When AuCo4La8 (C2/m) is calculated with r2SCAN, the energy above hull is 108 meV/atom, the cohesive energy is 4.22 eV/atom, the states at Fermi level is 0.75 per eV per atom, the unenhanced Sommerfeld coefficient is 22.9 mJ/(mol K²), the density is 6.74 g/cm³ and the formation energy with spin-orbit coupling is -0.090 eV/atom.

When VAg3Se3S (R3m) is calculated with r2SCAN+rVV10, the isochoric heat capacity (50 K) is 76.0 J/(mol K), the isochoric heat capacity (100 K) is 130.4 J/(mol K), the isochoric heat capacity (200 K) is 173.6 J/(mol K), the isochoric heat capacity (298 K) is 187.2 J/(mol K), the isochoric heat capacity (600 K) is 196.0 J/(mol K) and the isochoric heat capacity (1000 K) is 198.4 J/(mol K).

We ran PBEsol+DMFT on InAl2Co5 (I4/mmm) and found that its electronic heat capacity coefficient γ is 110.56 mJ/(mol K²).

When Ga2FeLa8 (C2/m) is calculated with r2SCAN, the energy above hull is 80 meV/atom, the cohesive energy is 4.00 eV/atom, the states at Fermi level is 0.80 per eV per atom, the unenhanced Sommerfeld coefficient is 20.9 mJ/(mol K²) and the density is 6.54 g/cm³.

We ran r2SCAN on Ru6HfP4 (P-6m2) and found that its energy above hull is 8 meV/atom, its cohesive energy is 6.00 eV/atom, its states at Fermi level is 0.37 per eV per atom, its unenhanced Sommerfeld coefficient is 9.5 mJ/(mol K²), its density is 10.08 g/cm³ and its formation energy with spin-orbit coupling is -0.748 eV/atom.

When Bi2GaLa (P6/mmm) is calculated with r2SCAN+rVV10, the energy above hull is 0.0 meV/atom, the cohesive energy is 3.78 eV/atom, the states at Fermi level is 0.26 per eV per atom, the unenhanced Sommerfeld coefficient is 2.48 mJ/(mol K²), the density is 8.90 g/cm³ and the formation energy with spin-orbit coupling is -0.688 eV/atom.

We ran r2SCAN on Cu2Ni9V (P4/mmm) and found that its energy above hull is 30 meV/atom, its cohesive energy is 4.57 eV/atom, its states at Fermi level is 0.86 per eV per atom, its unenhanced Sommerfeld coefficient is 24.2 mJ/(mol K²) and its density is 9.09 g/cm³.

When Ta2ZrHfGe2 (I4mm) is calculated with r2SCAN, the energy above hull is 5 meV/atom, the cohesive energy is 6.63 eV/atom, the states at Fermi level is 0.39 per eV per atom, the unenhanced Sommerfeld coefficient is 5.52 mJ/(mol K²), the density is 11.67 g/cm³ and the formation energy with spin-orbit coupling is -0.674 eV/atom.

We ran r2SCAN on In3ZnY2 (Pmm2) and found that its energy above hull is 46 meV/atom, its cohesive energy is 3.36 eV/atom, its states at Fermi level is 0.45 per eV per atom, its unenhanced Sommerfeld coefficient is 6.42 mJ/(mol K²) and its density is 6.81 g/cm³.

When Sc5GeBi2 (Pnma) is calculated with r2SCAN, the energy above hull is 0.0 meV/atom, the cohesive energy is 4.36 eV/atom, the states at Fermi level is 0.71 per eV per atom, the unenhanced Sommerfeld coefficient is 13.44 mJ/(mol K²), the density is 6.40 g/cm³ and the formation energy with spin-orbit coupling is -0.769 eV/atom.

When RuLa3Mg (Pm-3m) (biaxially strained by -0.5% in the (001) plane) is calculated with PBEsol+DMFT, the electronic heat capacity coefficient γ is 8.110 mJ/(mol K²).

When ordered Mo0.5W0.5Ni4 (P4/m) is calculated with PBEsol, the mean linear thermal expansion coefficient at 300 K is 8.668 10⁻⁶/K, the mean Grüneisen parameter at 300 K is 1.920, the heat capacity at constant pressure at 300 K is 119.95 J/(mol K) and the entropy at 298.15 K is 141.50 J/(mol K).

When MoTiN2 (P63/mmc) is calculated with r2SCAN, harmonic, the ratio of the lowest phonon gap's upper edge to its lower (1 if there is no gap) by r2SCAN is 1.21, the zero-point energy by r2SCAN is 59.6 meV per atom and the vibrational entropy at 298 K by r2SCAN is 83.2 J/(mol K).

When Zn9Ag2Ca (R-3m) is calculated with r2SCAN, the energy above hull is 33 meV/atom, the cohesive energy is 1.91 eV/atom, the states at Fermi level is 0.21 per eV per atom, the unenhanced Sommerfeld coefficient is 6.0 mJ/(mol K²) and the density is 7.38 g/cm³.

We ran r2SCAN on La5AlSn2 (I4/mcm) and found that its energy above hull is 58 meV/atom, its cohesive energy is 4.34 eV/atom, its states at Fermi level is 0.73 per eV per atom, its unenhanced Sommerfeld coefficient is 13.84 mJ/(mol K²), its density is 6.11 g/cm³ and its formation energy with spin-orbit coupling is -0.619 eV/atom.

We ran r2SCAN on Rh4MgSr2Sb3 (P-4m2) and found that its energy above hull is 13 meV/atom, its cohesive energy is 4.24 eV/atom, its states at Fermi level is 0.64 per eV per atom, its unenhanced Sommerfeld coefficient is 15.1 mJ/(mol K²), its density is 7.55 g/cm³ and its formation energy with spin-orbit coupling is -0.767 eV/atom.